r²SCAN run on BaNpO3 (space group Pm-3m) finished: formation energy relative to the convex hull = 44 meV/atom, atomisation energy per atom = 6.37 eV per atom, crystal density = 8.05 g/cm^3, formation energy with SOC = -3.393 eV per atom
r2SCAN+rVV10 run on RbPt2S3 (space group No. 164) finished: formation energy relative to the convex hull = 0.0 meV/atom, atomisation energy per atom = 4.51 eV per atom, crystal density = 6.61 g/cm^3, formation energy with SOC = -0.774 eV per atom
r2SCAN+rVV10 run on CrPSe3 (space group P21/m) finished: formation energy relative to the convex hull = 26 meV/atom, atomisation energy per atom = 3.53 eV per atom, crystal density = 4.75 g/cm^3
r2SCAN+rVV10 run on K2HgSnI6 (space group No. 146) finished: formation energy relative to the convex hull = 53 meV/atom, atomisation energy per atom = 2.36 eV per atom, crystal density = 4.32 g/cm^3, formation energy with SOC = -0.874 eV per atom
r2SCAN+rVV10 run on C8H7N3 (space group No. 14) finished: formation energy relative to the convex hull = 169 meV/atom, atomisation energy per atom = 5.16 eV per atom, crystal density = 1.47 g/cm^3
r²SCAN run on NaPuWO4(SO4) (space group No. 82) finished: formation energy relative to the convex hull = 17 meV/atom, atomisation energy per atom = 5.55 eV per atom, crystal density = 6.59 g/cm^3, formation energy with SOC = -2.365 eV per atom
r²SCAN run on Lu3AuO6 (space group No. 2) finished: formation energy relative to the convex hull = 0.0 meV/atom, atomisation energy per atom = 6.32 eV per atom, crystal density = 10.56 g/cm^3, formation energy with SOC = -2.977 eV per atom
r²SCAN run on Dy8CoGa3 (space group No. 186) (remark: 4f levels left out) finished: formation energy relative to the convex hull = 0.0 meV/atom, crystal density = 8.80 g/cm^3, non-4f contribution to the total magnetic moment = 0.00 μB per formula unit
r2SCAN+U run on MgFeV(P2O7)2 (space group No. 1) finished: formation energy relative to the convex hull = 27 meV/atom, crystal density = 3.06 g/cm^3
r2SCAN+rVV10 run on Li2ThBr6 (space group No. 162) finished: formation energy relative to the convex hull = 22 meV/atom, atomisation energy per atom = 3.90 eV per atom, crystal density = 4.58 g/cm^3, formation energy with SOC = -1.846 eV per atom
r2SCAN+rVV10 run on KLiInCl5 (space group C2/c) finished: formation energy relative to the convex hull = 24 meV/atom, atomisation energy per atom = 3.30 eV per atom, crystal density = 2.69 g/cm^3
r²SCAN run on NaBiMgS3 (space group No. 11) finished: formation energy relative to the convex hull = 34 meV/atom, atomisation energy per atom = 3.43 eV per atom, crystal density = 4.53 g/cm^3, formation energy with SOC = -1.051 eV per atom
r2SCAN+U run on TlLa2NiO6 (space group No. 14) finished: formation energy relative to the convex hull = 75 meV/atom, crystal density = 7.86 g/cm^3, formation energy with SOC = -2.336 eV per atom
r²SCAN run on Ba2TiSnO6 (space group No. 225) finished: formation energy relative to the convex hull = 0.0 meV/atom, atomisation energy per atom = 5.84 eV per atom, crystal density = 6.66 g/cm^3, formation energy with SOC = -2.936 eV per atom
r2SCAN+rVV10 run on Ba2AuBi (space group No. 225) finished: formation energy relative to the convex hull = 24 meV/atom, atomisation energy per atom = 3.73 eV per atom, crystal density = 7.97 g/cm^3, formation energy with SOC = -1.003 eV per atom
r2SCAN+rVV10 run on Cs2RbTl3I6 (space group No. 12) finished: formation energy relative to the convex hull = 37 meV/atom, atomisation energy per atom = 2.72 eV per atom, crystal density = 5.01 g/cm^3, formation energy with SOC = -1.161 eV per atom
r2SCAN+rVV10 run on C18H24Cl2N4O2 (space group No. 2) finished: formation energy relative to the convex hull = 121 meV/atom, atomisation energy per atom = 4.72 eV per atom, crystal density = 1.48 g/cm^3
r2SCAN+rVV10 run on RbGd2Ag3Te5 (space group No. 63) finished: formation energy relative to the convex hull = 0.0 meV/atom, atomisation energy per atom = 3.88 eV per atom, crystal density = 6.76 g/cm^3, formation energy with SOC = -1.019 eV per atom
r²SCAN run on GaSbO4 (gallium antimonate) (space group No. 65) finished: formation energy relative to the convex hull = 0.0 meV/atom, atomisation energy per atom = 4.59 eV per atom, crystal density = 6.56 g/cm^3, formation energy with SOC = -1.787 eV per atom [experimental value: GaSbO4 (tetragonal, P42/mnm): density = 6.57 g/cm³]
r2SCAN+U+rVV10 run on TlVCl4 (space group No. 141) finished: formation energy relative to the convex hull = 122 meV/atom, crystal density = 3.35 g/cm^3, formation energy with SOC = -1.261 eV per atom
r²SCAN run on SrGeP2 (space group No. 122) finished: formation energy relative to the convex hull = 63 meV/atom, atomisation energy per atom = 3.79 eV per atom, crystal density = 3.79 g/cm^3
r²SCAN run on MgVO(AsO4) (space group No. 19) finished: formation energy relative to the convex hull = 167 meV/atom, atomisation energy per atom = 5.07 eV per atom, crystal density = 3.77 g/cm^3
r2SCAN+rVV10 run on KLiPaSe3 (space group No. 63) finished: formation energy relative to the convex hull = 0.0 meV/atom, atomisation energy per atom = 4.53 eV per atom, crystal density = 5.20 g/cm^3, formation energy with SOC = -1.607 eV per atom
r²SCAN run on Rb5TlF6 (space group No. 12) finished: formation energy relative to the convex hull = 8 meV/atom, atomisation energy per atom = 3.62 eV per atom, crystal density = 4.65 g/cm^3, formation energy with SOC = -2.683 eV per atom
r2SCAN+rVV10 run on K2CaHgBr6 (space group No. 146) finished: formation energy relative to the convex hull = 54 meV/atom, atomisation energy per atom = 2.99 eV per atom, crystal density = 4.02 g/cm^3, formation energy with SOC = -1.611 eV per atom
r²SCAN run on 6H-perovskite NaBa3Ir2O9 finished: formation energy relative to the convex hull = 0.0 meV/atom, atomisation energy per atom = 5.10 eV per atom, crystal density = 7.37 g/cm^3, formation energy with SOC = -1.976 eV per atom
r2SCAN+rVV10 run on GaPSe2S2 (space group No. 16) finished: formation energy relative to the convex hull = 54 meV/atom, atomisation energy per atom = 3.40 eV per atom, crystal density = 3.34 g/cm^3
r2SCAN+rVV10 run on CsAgZrTe3 (space group P21/m) finished: formation energy relative to the convex hull = 0.0 meV/atom, atomisation energy per atom = 3.88 eV per atom, crystal density = 5.82 g/cm^3, formation energy with SOC = -0.969 eV per atom
r²SCAN run on K2TiOS2 (space group No. 15) finished: formation energy relative to the convex hull = 48 meV/atom, atomisation energy per atom = 4.49 eV per atom, crystal density = 2.52 g/cm^3
r²SCAN run on Y2MgPtO6 (space group No. 14) finished: formation energy relative to the convex hull = 20 meV/atom, atomisation energy per atom = 6.05 eV per atom, crystal density = 7.13 g/cm^3, formation energy with SOC = -2.787 eV per atom
r²SCAN run on Ba4MgRe2O12 (space group No. 160) finished: formation energy relative to the convex hull = 0.0 meV/atom, atomisation energy per atom = 5.75 eV per atom, crystal density = 6.95 g/cm^3, formation energy with SOC = -2.637 eV per atom
r2SCAN+U run on TlMo(AsO4)2 (space group No. 2) finished: formation energy relative to the convex hull = 46 meV/atom, crystal density = 5.09 g/cm^3, formation energy with SOC = -1.476 eV per atom